DFT results

r²SCAN + SOC predicts that Ag3 Rb1 S2 (C2/m) (remark: The undoped crystal's own electrons and holes change the coefficient by 10 μV/K or more up to 10¹⁸ per cm³ at 600 K and up to 10¹⁹ at 900 K, and the second set's often at heavier doping and lower temperature too. Those values, of which some even have their sign reversed, hang on the gap, and on giving electrons and holes the same relaxation time. r2SCAN usually makes a gap too narrow. HSE06 gives these bands a gap of 1.15 eV) has a undoped conductivity over relaxation time (best conducting, 300 K) of 3.7e-05 ×10¹⁸ per Ω m s, a undoped conductivity over relaxation time (best conducting, 600 K) of 0.027 ×10¹⁸ per Ω m s, a undoped conductivity over relaxation time (best conducting, 900 K) of 0.29 ×10¹⁸ per Ω m s, a undoped conductivity over relaxation time (second, 300 K) of 2.3e-05 ×10¹⁸ per Ω m s, a undoped conductivity over relaxation time (second, 600 K) of 0.018 ×10¹⁸ per Ω m s and a undoped conductivity over relaxation time (second, 900 K) of 0.20 ×10¹⁸ per Ω m s.

r²SCAN + SOC predicts that S4 Ta1 (C2/c) (remark: The undoped crystal's own electrons and holes change the coefficient by 10 μV/K or more up to 10¹⁸ per cm³ at 600 K and up to 10¹⁹ at 900 K, and the second set's often at heavier doping and lower temperature too. Those values hang on the gap, and on giving electrons and holes the same relaxation time. r2SCAN usually makes a gap too narrow. HSE06 gives these bands a gap of 1.29 eV) has a undoped conductivity over relaxation time (best conducting, 600 K) of 0.030 ×10¹⁸ per Ω m s, a undoped conductivity over relaxation time (best conducting, 900 K) of 0.46 ×10¹⁸ per Ω m s, a undoped conductivity over relaxation time (second, 600 K) of 0.030 ×10¹⁸ per Ω m s, a undoped conductivity over relaxation time (second, 900 K) of 0.43 ×10¹⁸ per Ω m s, a undoped conductivity over relaxation time (third, 600 K) of 0.0037 ×10¹⁸ per Ω m s and a undoped conductivity over relaxation time (third, 900 K) of 0.046 ×10¹⁸ per Ω m s.

HSE06 + SOC predicts that Ba2ZrS4 (I4/mmm) has a undoped conductivity over relaxation time (900 K) of 0.0040 ×10¹⁸ per Ω m s.

HSE06 + SOC gives Mg1 Nb4 O10 (P1) a undoped conductivity over relaxation time (600 K) of 7.7e-05 ×10¹⁸ per Ω m s and a undoped conductivity over relaxation time (900 K) of 0.0072 ×10¹⁸ per Ω m s.

HSE06 + SOC gives AgInTeS4 (Imma) a undoped conductivity over relaxation time (a, 600 K) of 0.00015 ×10¹⁸ per Ω m s, a undoped conductivity over relaxation time (a, 900 K) of 0.0098 ×10¹⁸ per Ω m s, a undoped conductivity over relaxation time (b, 600 K) of 0.00039 ×10¹⁸ per Ω m s, a undoped conductivity over relaxation time (b, 900 K) of 0.028 ×10¹⁸ per Ω m s, a undoped conductivity over relaxation time (c, 600 K) of 0.00015 ×10¹⁸ per Ω m s and a undoped conductivity over relaxation time (c, 900 K) of 0.0094 ×10¹⁸ per Ω m s.

r²SCAN + SOC gives Ag2HgSiTe2Se2 (C2) (remark: The undoped crystal's own electrons and holes change the coefficient by 10 μV/K or more up to 10¹⁸ per cm³ at 600 K and up to 10¹⁹ at 900 K, and the second set's often at heavier doping and lower temperature too. Those values, of which some even have their sign reversed, hang on the gap, and on giving electrons and holes the same relaxation time. r2SCAN usually makes a gap too narrow. HSE06 gives these bands a gap of 0.88 eV) a undoped conductivity over relaxation time (best conducting, 300 K) of 9.9e-05 ×10¹⁸ per Ω m s, a undoped conductivity over relaxation time (best conducting, 600 K) of 0.034 ×10¹⁸ per Ω m s, a undoped conductivity over relaxation time (best conducting, 900 K) of 0.36 ×10¹⁸ per Ω m s, a undoped conductivity over relaxation time (second, 300 K) of 7.6e-05 ×10¹⁸ per Ω m s, a undoped conductivity over relaxation time (second, 600 K) of 0.032 ×10¹⁸ per Ω m s and a undoped conductivity over relaxation time (second, 900 K) of 0.35 ×10¹⁸ per Ω m s.

r²SCAN + SOC gives Cd1 Cu2 Ge1 Se3 Te1 (Cm) (remark: The undoped crystal's own electrons and holes change the coefficient by 10 μV/K or more up to 10¹⁸ per cm³ at 300 K, up to 10¹⁹ at 600 K and up to 10²⁰ at 900 K, and the second set's often at heavier doping and lower temperature too. Those values, of which some even have their sign reversed, hang on the gap, and on giving electrons and holes the same relaxation time. r2SCAN usually makes a gap too narrow. HSE06 gives these bands a gap of 0.72 eV) a undoped conductivity over relaxation time (300 K) of 0.11 ×10¹⁸ per Ω m s, a undoped conductivity over relaxation time (600 K) of 0.71 ×10¹⁸ per Ω m s and a undoped conductivity over relaxation time (900 K) of 1.9 ×10¹⁸ per Ω m s.

r²SCAN + SOC gives diindium pentatelluride (I4/m) (remark: The undoped crystal's own electrons and holes change the coefficient by 10 μV/K or more up to 10¹⁸ per cm³ at 900 K, and the second set's often at heavier doping and lower temperature too. Those values hang on the gap, and on giving electrons and holes the same relaxation time. r2SCAN usually makes a gap too narrow. HSE06 gives these bands a gap of 1.45 eV) a undoped conductivity over relaxation time (a, 600 K) of 0.00018 ×10¹⁸ per Ω m s, a undoped conductivity over relaxation time (a, 900 K) of 0.015 ×10¹⁸ per Ω m s, a undoped conductivity over relaxation time (c, 600 K) of 0.00027 ×10¹⁸ per Ω m s and a undoped conductivity over relaxation time (c, 900 K) of 0.021 ×10¹⁸ per Ω m s.

HSE06 + SOC gives P2 Sr1 (P21/c) a undoped conductivity over relaxation time (best conducting, 900 K) of 0.0013 ×10¹⁸ per Ω m s, a undoped conductivity over relaxation time (second, 900 K) of 0.00067 ×10¹⁸ per Ω m s and a undoped conductivity over relaxation time (third, 900 K) of 0.00055 ×10¹⁸ per Ω m s.

r²SCAN + SOC gives B2 Be1 Mg2 Rh5 (P4/mbm) (remark: The undoped crystal's own electrons and holes change the coefficient by 10 μV/K or more up to 10²¹ per cm³ at 300 K, up to 10²¹ at 600 K and up to 10²¹ at 900 K, and the second set's often at heavier doping and lower temperature too. Those values hang on the overlap, and on giving electrons and holes the same relaxation time. r2SCAN can close a real gap) a undoped conductivity over relaxation time (a, 300 K) of 210 ×10¹⁸ per Ω m s, a undoped conductivity over relaxation time (a, 600 K) of 210 ×10¹⁸ per Ω m s, a undoped conductivity over relaxation time (a, 900 K) of 210 ×10¹⁸ per Ω m s, a undoped conductivity over relaxation time (c, 300 K) of 940 ×10¹⁸ per Ω m s, a undoped conductivity over relaxation time (c, 600 K) of 940 ×10¹⁸ per Ω m s and a undoped conductivity over relaxation time (c, 900 K) of 920 ×10¹⁸ per Ω m s.

r²SCAN + SOC gives Ba3 Ge2 Mg1 (Ibam) (remark: The undoped crystal's own electrons and holes change the coefficient by 10 μV/K or more up to 10¹⁹ per cm³ at 600 K and up to 10²⁰ at 900 K, and the second set's often at heavier doping and lower temperature too. Those values, of which some even have their sign reversed, hang on the gap, and on giving electrons and holes the same relaxation time. r2SCAN usually makes a gap too narrow. HSE06 gives these bands a gap of 0.46 eV) a undoped conductivity over relaxation time (c, 300 K) of 0.0091 ×10¹⁸ per Ω m s, a undoped conductivity over relaxation time (c, 600 K) of 0.44 ×10¹⁸ per Ω m s and a undoped conductivity over relaxation time (c, 900 K) of 1.9 ×10¹⁸ per Ω m s.

r²SCAN + SOC predicts that Er2 Ge2 Mg1 (P4/mbm) (remark: The undoped crystal's own electrons and holes change the coefficient by 10 μV/K or more up to 10²¹ per cm³ at 300 K, up to 10²¹ at 600 K and up to 10²¹ at 900 K, and the second set's often at heavier doping and lower temperature too. Those values hang on the overlap, and on giving electrons and holes the same relaxation time. r2SCAN can close a real gap. In the DFT code and without spin-orbit coupling, HSE06 gives these bands no gap) has a undoped conductivity over relaxation time (a, 300 K) of 120 ×10¹⁸ per Ω m s, a undoped conductivity over relaxation time (a, 600 K) of 120 ×10¹⁸ per Ω m s, a undoped conductivity over relaxation time (a, 900 K) of 120 ×10¹⁸ per Ω m s, a undoped conductivity over relaxation time (c, 300 K) of 230 ×10¹⁸ per Ω m s, a undoped conductivity over relaxation time (c, 600 K) of 230 ×10¹⁸ per Ω m s and a undoped conductivity over relaxation time (c, 900 K) of 230 ×10¹⁸ per Ω m s.

HSE06 + SOC predicts that Hg1 Mg1 Se2 (R3m) has a undoped conductivity over relaxation time (600 K) of 0.00021 ×10¹⁸ per Ω m s and a undoped conductivity over relaxation time (900 K) of 0.010 ×10¹⁸ per Ω m s.

HSE06 + SOC gives Sc2Se3 (Fddd) a undoped conductivity over relaxation time (600 K) of 2.3e-05 ×10¹⁸ per Ω m s and a undoped conductivity over relaxation time (900 K) of 0.0029 ×10¹⁸ per Ω m s.

r²SCAN + SOC predicts that Bi1 Cu1 F2 S1 (Cmcm) has a undoped conductivity over relaxation time (900 K) of 0.00047 ×10¹⁸ per Ω m s.

r²SCAN + SOC gives In1 Mg1 Y1 (P-62m) (remark: The undoped crystal's own electrons and holes change the coefficient by 10 μV/K or more up to 10²⁰ per cm³ at 300 K, up to 10²¹ at 600 K and up to 10²¹ at 900 K, and the second set's often at heavier doping and lower temperature too. Those values, of which some even have their sign reversed, hang on the overlap, and on giving electrons and holes the same relaxation time. r2SCAN can close a real gap. HSE06 gives these bands no gap) a undoped conductivity over relaxation time (300 K) of 54 ×10¹⁸ per Ω m s, a undoped conductivity over relaxation time (600 K) of 55 ×10¹⁸ per Ω m s and a undoped conductivity over relaxation time (900 K) of 57 ×10¹⁸ per Ω m s.